First-principles data

AlGa$_{3}$O$_{4}$P$_{4}$Zn$_{4}$ [No. 1] by DFT (PBEsol) → longitudinal sound speed in the polycrystalline material 5.819 km s⁻¹, polycrystalline transverse sound velocity 3.052 km s⁻¹, Debye temperature Θ$_{D}$ from the average sound velocity 407.9 K
AlBeInSeTe$_{3}$ [No. 1] by DFT (r2SCAN) → longitudinal sound speed in the polycrystalline material 3.700 km s⁻¹, polycrystalline transverse sound velocity 2.122 km s⁻¹, Debye temperature Θ$_{D}$ from the average sound velocity 227.4 K
Al$_{4}$La$_{4}$SSe [No. 12] by DFT (PBEsol) → longitudinal sound speed in the polycrystalline material 5.109 km s⁻¹, polycrystalline transverse sound velocity 3.029 km s⁻¹, Debye temperature Θ$_{D}$ from the average sound velocity 340.6 K
AlCuRu [No. 69] by DFT (PBEsol) → longitudinal sound speed in the polycrystalline material 5.631 km s⁻¹, polycrystalline transverse sound velocity 2.462 km s⁻¹, Debye temperature Θ$_{D}$ from the average sound velocity 350.0 K